{"compound": "MgCd2ZnS4 (magnesium cadmium zinc sulfide)", "space_group": "P-42m", "method": "LDA", "unit cell volume [Å³]": 178.2, "number of formula units Z": 1}
{"compound": "Zr4Nb4AlGa3 intermetallic", "space_group": "Amm2", "method": "PET-MAD-S 1.6 (machine-learned potential)", "conventional cell volume (24 atoms) [Å³]": 463.4}
{"compound": "Mg4S2SeTe", "space_group": "P4/mmm", "method": "r²SCAN", "unit cell volume (8 atoms) [Å³]": 164.8}
{"compound": "AuCuHgSnS4", "space_group": "I-4", "method": "PBE0", "unit cell volume (Z = 2) [Å³]": 364.9, "volume per atom [Å³]": 22.81}
{"compound": "BaBi2 intermetallic", "space_group": "Cmcm", "method": "r²SCAN+rVV10", "volume of the unit cell (12 atoms) [Å³]": 440.6}
{"compound": "W", "space_group": "Im-3m", "method": "AM05", "unit cell volume (2 atoms) [Å³]": 31.44}
{"compound": "Na3FeMo2O9 (sodium iron molybdenum oxide)", "space_group": "R3m", "method": "r²SCAN+U", "unit-cell volume (hexagonal axes, 180 atoms) [Å³]": 2443, "volume per atom [Å³]": 13.57}
{"compound": "V2CrW3Pt6 intermetallic", "space_group": "C2/m", "method": "HISS", "remark": "not the ground state; doubtful", "unit cell volume (24 atoms) [Å³]": 356.5}
{"compound": "Li2AgGe (lithium silver germanide)", "space_group": "R-3m", "method": "r²SCAN", "unit-cell volume (hexagonal axes, Z = 12) [Å³]": 730.1, "volume per atom [Å³]": 15.21}
{"compound": "CoPt2Ni2 intermetallic", "space_group": "I4mm", "method": "PBEsol", "unit cell volume [Å³]": 124.3, "number of atoms in the cell": 10}
{"compound": "PbHgS2", "space_group": "P3m1", "method": "WC", "unit cell volume [Å³]": 117.8, "number of formula units Z": 1, "volume per atom [Å³]": 29.45}
{"compound": "Li3RhH6 (lithium rhodium hydride)", "space_group": "Pnma", "method": "r²SCAN", "volume of the conventional unit cell [Å³]": 337.6, "number of atoms in the cell": 40}
{"compound": "V5ZnC2 (vanadium zinc carbide)", "space_group": "Immm", "method": "HSE06", "unit cell volume [Å³]": 178.1, "number of atoms in the cell": 16}
{"compound": "TeSe11", "space_group": "C2", "method": "r²SCAN+D3(BJ)", "unit-cell volume (24 atoms) [Å³]": 664.0, "volume per atom [Å³]": 27.67}
{"compound": "BaBi2S4 (barium bismuth sulfide)", "space_group": "Cmcm", "method": "PBEsol", "cell volume V [Å³]": 748.0, "number of formula units Z": 4}
{"compound": "Rh3B2", "space_group": "R-3c", "method": "r²SCAN", "unit cell volume (hexagonal axes, 30 atoms) [Å³]": 342.3}
{"compound": "rutile SnO2", "method": "MACE-MPA-0 (machine-learned potential)", "cell volume (6 atoms) [Å³]": 75.20}
{"compound": "SnGe2O6", "space_group": "C2", "method": "rigid-ion Morse (force field)", "volume of the unit cell [Å³]": 326.4, "number of atoms in the cell": 18}
{"compound": "ordered PdSe0.875S0.125", "space_group": "P1", "method": "r²SCAN", "volume of the unit cell [Å³]": 315.3, "number of atoms in the cell": 16}
{"compound": "KCuC2", "space_group": "P4/mmm", "method": "HISS+SOC", "unit cell volume [Å³]": 90.89, "number of formula units Z": 1}
{"compound": "Sc4CoCu2 intermetallic", "space_group": "Cmmm", "method": "r²SCAN", "conventional cell volume (Z = 2) [Å³]": 257.6}
{"compound": "wurtzite InAs", "space_group": "P63mc", "method": "GFN1-xTB (tight binding)", "volume of the unit cell [Å³]": 112.4, "number of atoms in the cell": 4}
{"compound": "RbAgAlF6 (rubidium silver aluminum fluoride)", "space_group": "C2", "method": "HSE06", "unit cell volume [Å³]": 313.0, "number of formula units Z": 2}
{"compound": "RuAu intermetallic", "space_group": "P-3m1", "method": "PET-OMAD-S (machine-learned potential)", "unit cell volume [Å³]": 60.81, "number of formula units Z": 2, "volume per atom [Å³]": 15.20}
{"compound": "Sn4Sb2Te5Se3", "space_group": "P1", "method": "PBEsol", "unit cell volume (14 atoms) [Å³]": 435.3, "volume per atom [Å³]": 31.09}
{"compound": "MgGeP2", "space_group": "I-42d", "method": "r²SCAN", "unit-cell volume [Å³]": 351.8, "number of atoms in the cell": 16}
{"compound": "MgZn4S3Se2", "space_group": "R3m", "method": "PET-MAD-S 1.6+D3(BJ) (machine-learned potential)", "volume of the unit cell (hexagonal axes) [Å³]": 633.2, "number of formula units Z": 3}
{"compound": "NbPt6Ga intermetallic", "space_group": "P4/mmm", "method": "BEEF-vdW", "unit cell volume (8 atoms) [Å³]": 127.3, "volume per atom [Å³]": 15.92}
{"compound": "Co3Ga2Sn2", "space_group": "C2/m", "method": "PET-OMat-S (machine-learned potential)", "unit cell volume (14 atoms) [Å³]": 215.9}
{"compound": "La2InGa2 intermetallic", "space_group": "Cmmm", "method": "r²SCAN", "volume of the unit cell (10 atoms) [Å³]": 265.3}
{"compound": "Sr2HfSnO6", "space_group": "P4/mmm", "method": "SevenNet-0+D3(BJ) (machine-learned potential)", "unit cell volume [Å³]": 138.1, "number of formula units Z": 1}
{"compound": "NaLuF4 (sodium lutetium fluoride)", "space_group": "P3", "method": "r²SCAN", "volume of the conventional unit cell (18 atoms) [Å³]": 208.1}